DFT results

Co₂ZrGa Heusler alloy / r2SCAN+SOC / orbital moment of Co for c-axis magnetisation: 0.044 μ_B / μ_orb of Co (spins ∥ a): 0.047 μ_B
Ba₂TiVS₆ [P3̄m1, #164] / r2SCAN+SOC / μ_orb of V (spins ∥ a): -0.016 μ_B / μ_orb of V (spins ∥ [0.50 1 0.15]): -0.017 μ_B
NaCu₂ZrCl₈ [P1̄, #2] / r2SCAN+SOC / μ_orb of Cu (spins ∥ [−0.21 −0.25 1]): 0.024 μ_B / μ_orb of Cu (spins ∥ [0.07 1 0.37]): 0.026 μ_B
C24H24Cl6Cu2N4O8 [P-1] / r2SCAN+SOC / Cu orbital moment for magnetization along [4 3 4̄]: 0.025 μ_B / μ_orb of Cu (spins ∥ [−0.71 1 0.06]): 0.026 μ_B
SrRh₂F₁₁ [I4/mcm, #140] / r2SCAN+SOC / Rh orbital moment for magnetization along [110]: 0.126 μ_B / orbital moment of Rh for c-axis magnetisation: 0.131 μ_B
Co2CrSi [Fm-3m] / r2SCAN+SOC / μ_orb of Co (spins ∥ a): 0.020 μ_B / μ_orb of Cr (spins ∥ a): -0.012 μ_B
HfCoRh₂ [P4/mmm, #123] / r2SCAN+SOC / orbital moment of Co for c-axis magnetisation: 0.076 μ_B / μ_orb of Co (spins ∥ a): 0.076 μ_B
TiNi₂Rh [P4/mmm, #123] / r2SCAN+SOC / orbital moment of Ti for c-axis magnetisation: -0.003 μ_B / μ_orb of Ti (spins ∥ a): -0.003 μ_B / μ_orb of Ni (spins ∥ a): 0.022 μ_B
SrMnFeP₂ [I4̄m2, #119] / r2SCAN+SOC / μ_orb of Fe (spins ∥ a): 0.079 μ_B
NiPd₃Pt₁₂ [P4/mmm, #123] / r2SCAN+SOC / orbital moment of Ni for c-axis magnetisation: -0.018 μ_B / μ_orb of Ni (spins ∥ a): -0.033 μ_B
HfTaCr [Imma] / r2SCAN+SOC / orbital moment of Cr for c-axis magnetisation: -0.081 μ_B
CoIr₂Pd [R3̄m, #166] / r2SCAN+SOC / orbital moment of Co for c-axis magnetisation: 0.111 μ_B
YCo [Pm-3m] / r2SCAN+SOC / orbital moment of Co for c-axis magnetisation: 0.052 μ_B / μ_orb of Co (spins ∥ a): 0.056 μ_B
ScCrTaO6 [P42nm] / r2SCAN+SOC / orbital moment of Cr for c-axis magnetisation: -0.035 μ_B / orbital moment of Ta for c-axis magnetisation: -0.003 μ_B / μ_orb of Cr (spins ∥ a): -0.039 μ_B / μ_orb of Ta (spins ∥ a): -0.004 μ_B
K₂TcBr₅Cl [I4mm, #107] / r2SCAN+SOC / orbital moment of Cl for c-axis magnetisation: 0.000 μ_B / Cl orbital moment for magnetization along [1 1̄ 0]: 0.003 μ_B
MnVF4 [Cmmm] / r2SCAN+SOC / orbital moment of V for c-axis magnetisation: -0.026 μ_B / μ_orb of V (spins ∥ a): -0.028 μ_B
Na4Sc3CrSe8 [R-3m] / r2SCAN+SOC / μ_orb of Cr (spins ∥ a): 0.001 μ_B
CrFe2Zn [Cmmm] / r2SCAN+SOC / orbital magnetic moment of chromium with spins along the b axis: -0.011 μ_B / orbital moment of Cr for c-axis magnetisation: 0.004 μ_B
FePt₄Au [P4/mmm, #123] / r2SCAN+SOC / orbital moment of Au for c-axis magnetisation: 0.001 μ_B / μ_orb of Au (spins ∥ a): 0.006 μ_B
Sc₂ZrTiO [P4/mmm, #123] / r2SCAN+SOC / μ_orb of Zr (spins ∥ a): -0.007 μ_B
La2CoN2 [I4/mmm] / r2SCAN+SOC / Co orbital moment for magnetization along [110]: 0.077 μ_B
Tl₃Bi₂CrSe₆ [C2/m, #12] / r2SCAN+SOC / orbital magnetic moment of bismuth with spins along the b axis: -0.004 μ_B / orbital magnetic moment of chromium with spins along the b axis: -0.023 μ_B
Nb₂VFe [P4/mmm, #123] / r2SCAN+SOC / orbital moment of Nb for c-axis magnetisation: -0.007 μ_B / orbital moment of Fe for c-axis magnetisation: 0.035 μ_B / μ_orb of Nb (spins ∥ a): -0.008 μ_B / μ_orb of V (spins ∥ a): -0.020 μ_B
RbTi2Br6 [C2/m] / r2SCAN+SOC / Ti orbital moment for magnetization along [3 0 4̄]: -0.017 μ_B / orbital magnetic moment of titanium with spins along the b axis: -0.019 μ_B